DFT results

Task: estimate the LDA result for Co3Zn [R-3m].
Answer: formation energy 0.03 eV/atom

Q: What does r2SCAN give for Ba2GaF8 [P-1] (remark: has imaginary modes; without LO-TO splitting)?
A: The highest zone-center phonon is 529 cm-1.

Q: What does r2SCAN give for K2GeO2S [C2/m]?
A: The hole mass (at 10° from the normal to the ab plane) is 2.2 m_e, the hole mass (at 10° from a) is 5.2 m_e and the hole mass (along b) is 10 m_e.

Q: What does r2SCAN give for LaAl3 [Cmcm]?
A: The mean Bader charge (La) is 1.33 e.